Task: estimate the DFT-HSE06 result for Mg2Ba2P2O in I4/mmm.
Answer: cell volume 312.9 Å³, number of formula units Z 2 and volume per atom 22.35 Å³